RbY(SeO3)2 (Pnma); r²SCAN; C_V at 50 K: 58 J/(mol K); C_V at 100 K: 110 J/(mol K); C_V at 200 K: 166 J/(mol K); C_V at 298 K: 196 J/(mol K); C_V at 600 K: 231 J/(mol K); C_V at 1000 K: 242 J/(mol K)
SrYAgTe2S (Cmcm); r2SCAN+rVV10; C_V at 50 K: 69.0 J/(mol K); C_V at 100 K: 115.2 J/(mol K); C_V at 200 K: 139.2 J/(mol K); C_V at 298 K: 144.6 J/(mol K); C_V at 600 K: 148.2 J/(mol K); C_V at 1000 K: 149.4 J/(mol K)
ZnH2C4O4 (C2/c); r²SCAN; C_V at 50 K: 33 J/(mol K); C_V at 100 K: 68 J/(mol K); C_V at 200 K: 108 J/(mol K); C_V at 298 K: 138 J/(mol K); C_V at 600 K: 198 J/(mol K); C_V at 1000 K: 233 J/(mol K)
ScY3S6 (P21/m); r²SCAN; C_V at 50 K: 47 J/(mol K); C_V at 100 K: 131 J/(mol K); C_V at 200 K: 206 J/(mol K); C_V at 298 K: 228 J/(mol K); C_V at 600 K: 244 J/(mol K); C_V at 1000 K: 247 J/(mol K)
rock-salt RbH (Fm-3m); r2SCAN+rVV10; C_V at 50 K: 19.0 J/(mol K); C_V at 100 K: 23.8 J/(mol K); C_V at 200 K: 31.6 J/(mol K); C_V at 298 K: 38.2 J/(mol K); C_V at 600 K: 46.2 J/(mol K); C_V at 1000 K: 48.4 J/(mol K)
RhLaAs (I41md); r²SCAN; C_V at 50 K: 33.6 J/(mol K); C_V at 100 K: 56.7 J/(mol K); C_V at 200 K: 69.0 J/(mol K); C_V at 298 K: 72.0 J/(mol K); C_V at 600 K: 74.1 J/(mol K); C_V at 1000 K: 74.7 J/(mol K)
Ag2AlBSe4 (I-4); r²SCAN; C_V at 50 K: 68.8 J/(mol K); C_V at 100 K: 118.4 J/(mol K); C_V at 200 K: 161.6 J/(mol K); C_V at 298 K: 178.4 J/(mol K); C_V at 600 K: 193.6 J/(mol K); C_V at 1000 K: 197.6 J/(mol K)
Ga2SrS4 (Cccm); r²SCAN; C_V at 50 K: 44.8 J/(mol K); C_V at 100 K: 93.8 J/(mol K); C_V at 200 K: 141.4 J/(mol K); C_V at 298 K: 157.5 J/(mol K); C_V at 600 K: 170.1 J/(mol K); C_V at 1000 K: 172.9 J/(mol K)
SnBa (Cmcm); r²SCAN; C_V at 50 K: 31.8 J/(mol K); C_V at 100 K: 44.0 J/(mol K); C_V at 200 K: 48.2 J/(mol K); C_V at 298 K: 49.2 J/(mol K); C_V at 600 K: 49.8 J/(mol K); C_V at 1000 K: 49.8 J/(mol K)
Al2SbO6 (P42/mnm); r²SCAN; C_V at 50 K: 9.9 J/(mol K); C_V at 100 K: 44.1 J/(mol K); C_V at 200 K: 115.2 J/(mol K); C_V at 298 K: 158.4 J/(mol K); C_V at 600 K: 203.4 J/(mol K); C_V at 1000 K: 216.9 J/(mol K)
SnHgAg2SeS3 (Cm); r2SCAN+rVV10; C_V at 50 K: 85.6 J/(mol K); C_V at 100 K: 133.6 J/(mol K); C_V at 200 K: 175.2 J/(mol K); C_V at 298 K: 187.2 J/(mol K); C_V at 600 K: 196.0 J/(mol K); C_V at 1000 K: 198.4 J/(mol K)
Gd2W3O12 (C2/c); r²SCAN; C_V at 50 K: 70 J/(mol K); C_V at 100 K: 153 J/(mol K); C_V at 200 K: 257 J/(mol K); C_V at 298 K: 314 J/(mol K); C_V at 600 K: 386 J/(mol K); C_V at 1000 K: 410 J/(mol K)
Rb2Se2 (P-62m); r2SCAN+rVV10; C_V at 50 K: 62.4 J/(mol K); C_V at 100 K: 85.2 J/(mol K); C_V at 200 K: 95.2 J/(mol K); C_V at 298 K: 97.6 J/(mol K); C_V at 600 K: 99.2 J/(mol K); C_V at 1000 K: 99.6 J/(mol K)
La2OSe2 (P21/c); r²SCAN; C_V at 50 K: 43.0 J/(mol K); C_V at 100 K: 82.5 J/(mol K); C_V at 200 K: 109.0 J/(mol K); C_V at 298 K: 117.0 J/(mol K); C_V at 600 K: 122.5 J/(mol K); C_V at 1000 K: 124.0 J/(mol K)
Al8CoZn3O16 (P-4m2); r2SCAN+U; C_V at 50 K: 25 J/(mol K); C_V at 100 K: 118 J/(mol K); C_V at 200 K: 330 J/(mol K); C_V at 298 K: 470 J/(mol K); C_V at 600 K: 627 J/(mol K); C_V at 1000 K: 672 J/(mol K)
Cs3B12H12I (R-3m); r²SCAN; C_V at 50 K: 112 J/(mol K); C_V at 100 K: 140 J/(mol K); C_V at 200 K: 204 J/(mol K); C_V at 298 K: 300 J/(mol K); C_V at 600 K: 487 J/(mol K); C_V at 1000 K: 585 J/(mol K)
PdLaAs (P63/mmc); r²SCAN; C_V at 50 K: 35.1 J/(mol K); C_V at 100 K: 58.2 J/(mol K); C_V at 200 K: 69.9 J/(mol K); C_V at 298 K: 72.6 J/(mol K); C_V at 600 K: 74.1 J/(mol K); C_V at 1000 K: 74.7 J/(mol K)
(C6H8N4)I2 (C2/m); r2SCAN+rVV10; C_V at 50 K: 74 J/(mol K); C_V at 100 K: 108 J/(mol K); C_V at 200 K: 152 J/(mol K); C_V at 298 K: 200 J/(mol K); C_V at 600 K: 318 J/(mol K); C_V at 1000 K: 394 J/(mol K)
G-phase Ni16Mn6Si7; r²SCAN; C_V at 50 K: 107 J/(mol K); C_V at 100 K: 345 J/(mol K); C_V at 200 K: 571 J/(mol K); C_V at 298 K: 644 J/(mol K); C_V at 600 K: 702 J/(mol K); C_V at 1000 K: 716 J/(mol K)
orthorhombic W2C; r²SCAN; C_V at 50 K: 16.8 J/(mol K); C_V at 100 K: 36.0 J/(mol K); C_V at 200 K: 50.4 J/(mol K); C_V at 298 K: 59.1 J/(mol K); C_V at 600 K: 69.6 J/(mol K); C_V at 1000 K: 72.9 J/(mol K)
Cu6WSiS8 (P63mc); r²SCAN; C_V at 50 K: 93 J/(mol K); C_V at 100 K: 202 J/(mol K); C_V at 200 K: 314 J/(mol K); C_V at 298 K: 354 J/(mol K); C_V at 600 K: 387 J/(mol K); C_V at 1000 K: 395 J/(mol K)
BaC2O2N2 (R-3c); r²SCAN; C_V at 50 K: 25.9 J/(mol K); C_V at 100 K: 51.1 J/(mol K); C_V at 200 K: 77.7 J/(mol K); C_V at 298 K: 97.3 J/(mol K); C_V at 600 K: 137.2 J/(mol K); C_V at 1000 K: 157.5 J/(mol K)
Mg2Mo3O8 (P63mc); r2SCAN+U; C_V at 50 K: 16 J/(mol K); C_V at 100 K: 65 J/(mol K); C_V at 200 K: 169 J/(mol K); C_V at 298 K: 231 J/(mol K)
C10H18MnN2O8 (P21/c); r2SCAN+rVV10; C_V at 50 K: 101 J/(mol K); C_V at 100 K: 203 J/(mol K); C_V at 200 K: 316 J/(mol K); C_V at 298 K: 402 J/(mol K); C_V at 600 K: 604 J/(mol K); C_V at 1000 K: 753 J/(mol K)